DFT results

| formula | symmetry | method | remark | result |
|---|---|---|---|---|
| HfSi2O6 | C2 | PBEsol | - | volume of the conventional unit cell 278.5 Å³; number of atoms in the cell 18 |
| inverse spinel Fe$_{2}$NiO$_{4}$ | Imma | PBE0 | - | volume of the conventional unit cell 289.2 Å³; number of formula units Z 4 |
| Au$_{4}$AgPdMg$_{2}$ | P4/mmm | r²SCAN | - | volume of the conventional unit cell 135.0 Å³; number of formula units Z 1 |
| In$_{3}$Yb | Pm$\bar{3}$m | BEEF-vdW | - | volume of the conventional unit cell (Z = 1) 105.0 Å³ |
| Cu$_{4}$Ag$_{3}$Pt | Pmm2 | EAM (force field) | - | volume of the conventional unit cell (8 atoms) 114.7 Å³ |
| SnMnSr$_{3}$O$_{7}$ | I4mm | r2SCAN+U | - | volume of the conventional unit cell (Z = 2) 316.8 Å³ |
| ilmenite-type ZnSiO3 | R-3 | MACE-MPA-0 (machine-learned potential) | - | volume of the conventional unit cell (hexagonal axes) 279.9 Å³; number of formula units Z 6; volume per atom 9.329 Å³ |
| PdFe | R$\bar{3}$m | SevenNet-l3i5 (machine-learned potential) | - | volume of the conventional unit cell (hexagonal axes) 84.60 Å³; number of atoms in the cell 6; volume per atom 14.10 Å³ |
| SiS2 | P3221 | PBEsol | - | volume of the conventional unit cell 188.9 Å³; number of formula units Z 3 |
| ordered GaSb$_{0.5}$As$_{0.5}$ | I$\bar{4}$2d | r2SCAN+rVV10 | - | volume of the conventional unit cell (16 atoms) 405.1 Å³ |
| CuAgSrSi$_{2}$ | I$\bar{4}$m2 | SevenNet-l3i5 (machine-learned potential) | - | volume of the conventional unit cell 191.0 Å³; number of atoms in the cell 10 |
| Fe$_{2}$ZrSb | P6$_{3}$/mmc | PBEsol | not the ground state | volume of the conventional unit cell (8 atoms) 124.6 Å³ |
| Ag$_{3}$Li$_{4}$ | I4/mmm | r²SCAN | - | volume of the conventional unit cell (14 atoms) 219.6 Å³; volume per atom 15.69 Å³ |
| wurtzite AlAs | P6$_{3}$mc | r²SCAN | - | volume of the conventional unit cell 91.48 Å³; number of atoms in the cell 4 |
| Nb$_{2}$S$_{5}$ | C2/c | r²SCAN | - | volume of the conventional unit cell 576.1 Å³; number of formula units Z 4 |
| NiSiP$_{2}$ | Ima2 | PET-OMat-S (machine-learned potential) | - | volume of the conventional unit cell (32 atoms) 547.0 Å³ |